Simulation summary

[PBE] 3C-carborundum (F-43m, no. 216): unit-cell volume (Z = 4) = 84.40 Å³, volume per atom = 10.55 Å³
[r2SCAN+rVV10] Mg9Zn2O10(OH)F (P2/m, no. 10): unit-cell volume (Z = 2) = 445.0 Å³
[optB88-vdW] ScZr2Al (I4/mmm, no. 139): unit-cell volume = 169.3 Å³, number of atoms in the cell = 8
[WC] Ag2HgBr2I2 (P1, no. 1): unit-cell volume (Z = 1) = 230.6 Å³